Computed values

NiAl (110) (Pm-3m) on a TaAs (001) (I41md) substrate by r2SCAN+rVV10 → d_min (film–substrate) 2.49 Å, CPD 0.609 eV
Au (100) (Fm-3m) on a Mg2SiO4 (100) (Pnma) substrate by r2SCAN+rVV10 → d_min (film–substrate) 2.54 Å, interfacial dipole 1.08 eV
NbP (001) (I41md) on a PdAs2 (100) (Pa-3) substrate by r2SCAN+rVV10 → d_min (film–substrate) 2.50 Å
P3221 SiO2(01-11) on Fm-3m SrTe(100) by r2SCAN+rVV10 → d_min (film–substrate) 2.37 Å
Pm-3m TaIr3(111) on R-3c Al2O3(0001) by r2SCAN+rVV10 → d_min (film–substrate) 2.34 Å, interfacial dipole 1.95 eV
P2/c Lu2WO6(001) on Fm-3m PbSe(110) by r2SCAN+rVV10 → d_min (film–substrate) 2.25 Å
AlPO4 (10-10) (P3121) on an YTaO4 (001) (P2/c) substrate by r2SCAN+rVV10 → d_min (film–substrate) 1.86 Å
Pmmn RuB2(110) on I4mm Pb2ZrTiO6(100) [perovskite (110)] by r2SCAN+rVV10 → d_min (film–substrate) 1.41 Å
Pt (111) (Fm-3m) on a CdS (111)A (F-43m) substrate by r2SCAN+rVV10 → d_min (film–substrate) 2.23 Å, interfacial dipole 0.161 eV
MgAl2O4 (100) (Fd-3m) on a ZnAl2Se4 (100) (I-4) substrate by r2SCAN+rVV10 → d_min (film–substrate) 1.77 Å
BaNbO3 (100) (Pm-3m) on a CdCN2 (01-12) (R-3m) substrate by r2SCAN+rVV10 → d_min (film–substrate) 2.17 Å, interfacial dipole -0.60 eV
GaP (111)B (F-43m) on an InSe (0001) (P-6m2) substrate by r2SCAN+rVV10 → d_min (film–substrate) 3.64 Å, interfacial dipole 0.18 eV